First-principles data

[DFT-LDA] LaYSn2 (P4/mmm): calculated E_gap = 0.00 eV
[DFT (PBEsol)] AgCuHgSnTe4 (I-4), at 6 gigapascals: mean atomic volume = 28.2 Å^3/atom
[PET-OMat-S (machine-learned potential)] AuCu4Sn (F-43m), neutral missing tin atom, 24 atoms per supercell, pure elements as reference: formation enthalpy = 1.46 eV
[r2SCAN with HSE06 band edges] MgBeSe2 (I-42d), beryllium self-interstitial: FWHM at 300 K of the luminescence from hole capture by a centre of charge 0 = 0.63 eV